Calculated properties

r²SCAN+rVV10 predicts that Mn2CrSbS6 (Cm) has a unit cell volume (Z = 2) of 393.0 Å³.

r²SCAN+rVV10 gives Mn4O4(HF)2(H5O2)(OH)4F5 (P-1) a unit cell volume (32 atoms) of 283.5 Å³ and a volume per atom of 8.860 Å³.

GGA-PBEsol gives Hf2AsP (R-3m) a unit cell volume (hexagonal axes) of 219.5 Å³ and a number of formula units Z of 3.

r²SCAN gives PdHg (P4/nmm) a unit cell volume (4 atoms) of 73.16 Å³ and a volume per atom of 18.29 Å³.